{"compound": "orthorhombic NbSr5N4F2", "space_group": "No. 38", "method": "r2SCAN", "remark": "has imaginary modes", "largest imaginary phonon frequency [1/cm]": -62}
{"compound": "monoclinic TeS2O8", "space_group": "No. 12", "method": "r2SCAN+rVV10", "remark": "has imaginary modes", "largest imaginary phonon frequency [1/cm]": -150, "maximum phonon wavenumber [1/cm]": 1364, "highest zone-center longitudinal optical phonon frequency [1/cm]": 1361}
{"compound": "monoclinic CuY4O7", "space_group": "No. 12", "method": "r2SCAN", "remark": "has imaginary modes", "largest imaginary phonon frequency [1/cm]": -132, "maximum phonon wavenumber [1/cm]": 645, "highest zone-center longitudinal optical phonon frequency [1/cm]": 645}
{"compound": "monoclinic Bi3Ba6As", "space_group": "No. 14", "method": "r2SCAN+rVV10", "remark": "has imaginary modes", "largest imaginary phonon frequency [1/cm]": -12, "maximum phonon wavenumber [1/cm]": 156, "highest zone-center longitudinal optical phonon frequency [1/cm]": 156}